DFT results

[r2SCAN meta-GGA] a-Fe68B16Ni14Si2 (remark: a learned potential made the glass; this method failed its lab check): vibrational thermal conductivity at 300 K = 0.97 W/(m K)